amorphous Ni55Hf25Zr20 by DFT (r2SCAN) (remark: a learned potential made the glass) → density of states at the Fermi level 0.75 per eV per atom, bare band specific-heat coefficient γb 2.2 ×10⁻⁴ k_B/K per atom
Ba3SrTe2O9 [P-3m1] by DFT (r2SCAN) → formation energy relative to the convex hull 100 meV/atom, E_coh 4.84 eV atom⁻¹, density of states at the Fermi level 0.01 per eV per atom, unrenormalized Sommerfeld coefficient γ0 0.3 mJ/(mol K²), density ρ 6.19 g cm⁻³, formation enthalpy with spin-orbit coupling -2.298 eV atom⁻¹
TiNbWAl [F-43m], (110) slab, d_slab = 4.5 Å by PBEsol+DMFT → γ 13.600 mJ/(mol K²)
Sc5Se4 [I4/m] by DFT (r2SCAN) → formation energy relative to the convex hull 121 meV/atom, E_coh 4.87 eV atom⁻¹, density of states at the Fermi level 0.67 per eV per atom, unrenormalized Sommerfeld coefficient γ0 14.22 mJ/(mol K²), density ρ 4.29 g cm⁻³
Y4TiCo5 [P4/mmm] by DFT (r2SCAN) → formation energy relative to the convex hull 71 meV/atom, E_coh 4.58 eV atom⁻¹, density of states at the Fermi level 0.47 per eV per atom, unrenormalized Sommerfeld coefficient γ0 11.2 mJ/(mol K²), density ρ 6.42 g cm⁻³
ZrV [P4/nmm] by DFT (r2SCAN) → formation energy relative to the convex hull 70 meV/atom, E_coh 5.11 eV atom⁻¹, density of states at the Fermi level 0.93 per eV per atom, unrenormalized Sommerfeld coefficient γ0 4.38 mJ/(mol K²), density ρ 6.16 g cm⁻³
CaScMg2 [P4/mmm] by DFT (r2SCAN) → formation energy relative to the convex hull 59 meV/atom, E_coh 2.42 eV atom⁻¹, density of states at the Fermi level 0.73 per eV per atom, unrenormalized Sommerfeld coefficient γ0 6.92 mJ/(mol K²), density ρ 2.06 g cm⁻³
YbGa2Se4 [Cccm] by r2SCAN+rVV10 → formation energy relative to the convex hull 21 meV/atom, E_coh 3.86 eV atom⁻¹, density of states at the Fermi level 0.20 per eV per atom, unrenormalized Sommerfeld coefficient γ0 3.29 mJ/(mol K²), density ρ 6.10 g cm⁻³, formation enthalpy with spin-orbit coupling -1.118 eV atom⁻¹
Cd3BeS4 [I-42m] by DFT (r2SCAN) → 0 K bulk modulus 67 GPa, 300 K bulk modulus 66 GPa, Cp(300 K) 178.4 J/(mol K), specific heat capacity at 300 K 0.375 J/g·K
Mg8Ir2Ga [C2/m] by DFT (r2SCAN) → formation energy relative to the convex hull 60 meV/atom, E_coh 3.07 eV atom⁻¹, density of states at the Fermi level 0.29 per eV per atom, unrenormalized Sommerfeld coefficient γ0 7.6 mJ/(mol K²), density ρ 5.37 g cm⁻³, formation enthalpy with spin-orbit coupling -0.262 eV atom⁻¹
NiCuTe [F-43m], at p = 20 GPa by PBEsol+DMFT → γ 3.270 mJ/(mol K²)
MgHf6Rh5 [Immm] by DFT (r2SCAN) → formation energy relative to the convex hull 99 meV/atom, E_coh 6.28 eV atom⁻¹, density of states at the Fermi level 0.57 per eV per atom, unrenormalized Sommerfeld coefficient γ0 16.2 mJ/(mol K²), density ρ 12.54 g cm⁻³, formation enthalpy with spin-orbit coupling -0.699 eV atom⁻¹
Ba3ScTi2O8 [P-3m1] by r2SCAN+U → formation energy relative to the convex hull 95 meV/atom, density of states at the Fermi level 0.23 per eV per atom, unrenormalized Sommerfeld coefficient γ0 7.7 mJ/(mol K²), density ρ 5.08 g cm⁻³
Hf2Mo2C3 [C2/m], (110) surface, 9.0 Å film by PBEsol+DMFT → γ 9.401 mJ/(mol K²)
Co2Pt3Ni [P-3m1] by PBEsol+DMFT → γ 154.14 mJ/(mol K²)
NdCo2As2 [I4/mmm], (101) slab, d_slab = 3.7 Å by PBEsol+DMFT → γ 26.745 mJ/(mol K²)
BaCd2Ge2 [I4/mmm] by DFT (r2SCAN) → heat capacity Cv at 50 K 65.5 J/(mol K), heat capacity Cv at 100 K 102.0 J/(mol K), heat capacity Cv at 200 K 118.0 J/(mol K), heat capacity Cv at 298 K 121.5 J/(mol K), heat capacity Cv at 600 K 124.0 J/(mol K), heat capacity Cv at 1000 K 124.5 J/(mol K)
Y8Rh3Pt2 [Cmmm] by DFT (r2SCAN) → formation energy relative to the convex hull 55 meV/atom, E_coh 5.50 eV atom⁻¹, density of states at the Fermi level 0.84 per eV per atom, unrenormalized Sommerfeld coefficient γ0 25.9 mJ/(mol K²), density ρ 7.30 g cm⁻³, formation enthalpy with spin-orbit coupling -0.839 eV atom⁻¹
Sc2FeC2 [C2/m] by PBEsol+DMFT → γ 22.165 mJ/(mol K²)
TaRuRhGa [I-4m2] by DFT (r2SCAN) → formation energy relative to the convex hull 55 meV/atom, E_coh 6.26 eV atom⁻¹, density of states at the Fermi level 0.26 per eV per atom, unrenormalized Sommerfeld coefficient γ0 2.44 mJ/(mol K²), density ρ 12.86 g cm⁻³, formation enthalpy with spin-orbit coupling -0.633 eV atom⁻¹
zinc-blende MgSe [F-43m] by DFT (PBEsol) → mean linear thermal expansivity at 300 K 4.745 ppm/K, Gruneisen gamma at 300 K 0.466, isobaric heat capacity at 300 K 46.08 J/(mol K), entropy at 298.15 K 66.36 J/(mol K) [measured: MgSe (phase not stated): standard entropy 62.8 J/(mol K) (298 K); MgSe (rock salt, Fm-3m): heat capacity 47.98 J/(mol K) (298 K)]
LaMg2PtGe [I4mm] by DFT (r2SCAN) → formation energy relative to the convex hull 0.0 meV/atom, E_coh 4.23 eV atom⁻¹, density of states at the Fermi level 0.35 per eV per atom, unrenormalized Sommerfeld coefficient γ0 4.15 mJ/(mol K²), density ρ 6.93 g cm⁻³, formation enthalpy with spin-orbit coupling -0.833 eV atom⁻¹
Ba2Ag3Zn2 [C2/m] by DFT (r2SCAN) → formation energy relative to the convex hull 112 meV/atom, E_coh 2.40 eV atom⁻¹, density of states at the Fermi level 0.65 per eV per atom, unrenormalized Sommerfeld coefficient γ0 10.78 mJ/(mol K²), density ρ 6.48 g cm⁻³
CaIr2As2 [P4/nmm] by DFT (r2SCAN) → formation energy relative to the convex hull 70 meV/atom, E_coh 5.07 eV atom⁻¹, density of states at the Fermi level 0.35 per eV per atom, unrenormalized Sommerfeld coefficient γ0 4.10 mJ/(mol K²), density ρ 10.6 g cm⁻³, formation enthalpy with spin-orbit coupling -0.646 eV atom⁻¹
amorphous Ti50Zr50 by DFT (r2SCAN) (remark: a learned potential made the glass) → density of states at the Fermi level 1.2 per eV per atom, bare band specific-heat coefficient γb 3.5 ×10⁻⁴ k_B/K per atom
La4RhAg [C2/c] by DFT (r2SCAN) → formation energy relative to the convex hull 57 meV/atom, E_coh 4.36 eV atom⁻¹, density of states at the Fermi level 0.95 per eV per atom, unrenormalized Sommerfeld coefficient γ0 13.50 mJ/(mol K²), density ρ 7.07 g cm⁻³
Ti3Mo2In [P4/mmm] by DFT (r2SCAN) → formation energy relative to the convex hull 39 meV/atom, E_coh 4.82 eV atom⁻¹, density of states at the Fermi level 0.82 per eV per atom, unrenormalized Sommerfeld coefficient γ0 11.58 mJ/(mol K²), density ρ 7.36 g cm⁻³
KNaReH9 [Pnma] by DFT (r2SCAN) → S_vib(50 K) 22 J/(mol K), S_vib(100 K) 60 J/(mol K), S_vib(200 K) 119 J/(mol K), S_vib(298 K) 166 J/(mol K), S_vib(600 K) 281 J/(mol K), S_vib(1000 K) 396 J/(mol K)
MnPd6Sb [P4/mmm] by DFT (r2SCAN) → formation energy relative to the convex hull 8 meV/atom, E_coh 4.18 eV atom⁻¹, density of states at the Fermi level 0.49 per eV per atom, unrenormalized Sommerfeld coefficient γ0 9.28 mJ/(mol K²), density ρ 10.89 g cm⁻³, formation enthalpy with spin-orbit coupling -0.381 eV atom⁻¹
Ta2Cr3C2N3 [P3m1], (0001) plane strained biaxially by -1.5% by PBEsol+DMFT → γ 7.51 mJ/(mol K²)
ordered OsTe0.75Se1.25 [Pm] by r2SCAN+rVV10, harmonic, at constant volume → harmonic heat capacity CV at 298 K (r2SCAN) 69.9 J/(mol K)
LaV2Al20 [Fd-3m] by DFT (r2SCAN) → formation energy relative to the convex hull 0.0 meV/atom, E_coh 3.92 eV atom⁻¹, density of states at the Fermi level 0.35 per eV per atom, unrenormalized Sommerfeld coefficient γ0 18.9 mJ/(mol K²), density ρ 3.41 g cm⁻³